formula & space group & system & functional & remark & result \\
\hline
Zn$_{2}$GeSiN$_{4}$ & #82 & - & PBEsol on HSE06 bands + spin-orbit coupling & - & isotropic average of the electron mobility at T = 300 K 637.8 cm² V⁻¹ s⁻¹; electron mobility perpendicular to the c axis at 300 K 641.2 cm² V⁻¹ s⁻¹; μ$_{e}$,∥c (300 K) 631.1 cm² V⁻¹ s⁻¹; electron mobility (strain-plane average, 300 K) 641.2 cm² V⁻¹ s⁻¹; μ$_{e}$ at 300 K (⊥ strained plane) 631.1 cm² V⁻¹ s⁻¹; isotropically averaged hole mobility (T = 300 K) 20.29 cm² V⁻¹ s⁻¹ \\
CaFe$_{2}$Si$_{4}$O$_{12}$ & #5 & - & r2SCAN+U and HSE06 & signs depend on the cell's orientation & d34 coefficient -1.1 pC/N; d36 coefficient 2.1 pC/N \\
Ru$_{3}$Al$_{2}$B$_{2}$ & #65 & - & r2SCAN & - & Δ$_{SC}$ 1.5 meV; superconducting gap spread 120 %; London magnetic penetration depth 69 nm; superconducting coherence length 31 nm; electronic heat capacity coefficient renormalised by electron-phonon coupling 12 mJ/(K² mol of formula units); total density of states at E$_{F}$ (spin up + spin down) 0.36 per eV per atom \\
Mn$_{2}$FeNi & #119 & - & r2SCAN & - & computed bandgap 0.0 eV \\
Ba2SrWO6 & I4/m & (001) surface, ending in SrWO4 over O, from the bulk band edges & r2SCAN & - & CBM depth below vacuum 2.1 eV \\
hexagonal indium nitride (11$\bar{2}$0) on top of orthorhombic barium magnesium fluoride (010) & - & - & r2SCAN+rVV10 with HSE06 band edges & - & E$_{v}$(film) - E$_{v}$(substrate) 4.51 eV; E$_{c}$(film) - E$_{c}$(substrate) -4.27 eV \\
SrCa$_{2}$S$_{3}$ & #71 & - & r2SCAN & - & E above hull 18 meV/atom; energy of cohesion 4.92 eV per atom; calculated density 2.97 g/cm3 \\
monoclinic SrBi$_{2}$O$_{4}$(100)/cubic zirconia(110) interface & - & - & r2SCAN+rVV10 & - & separation work 0.91 J/m²; minimum distance across the interface d$_{min}$ 2.21 angstrom; interface dipole potential -0.95 eV \\
MnTiSe$_{3}$ & #12 & - & r2SCAN & - & E above hull 105 meV/atom; energy of cohesion 4.15 eV per atom; calculated density 5.05 g/cm3 \\
Ba$_{2}$Cu$_{2}$ThS$_{5}$ & #12 & - & r2SCAN & - & bulk modulus B$_{0}$ 53 GPa \\
hexagonal La$_{2}$O$_{3}$ & - & migration of the potassium interstitial, charge state +1 & RPA+ on HSE06's orbitals & this method missed its lab check & E$_{mig}$ (within the (0 0 1) plane) 1.32 eV \\
Al0.8125Ga0.1875N/Al0.9375Ga0.0625N on AlN(0001) & - & - & HSE06 + spin-orbit coupling & - & E$_{c}$(second layer) - E$_{c}$(first layer) 0.245 eV; computed E$_{g}$(first layer) 5.180 eV; computed E$_{g}$(second layer) 5.474 eV \\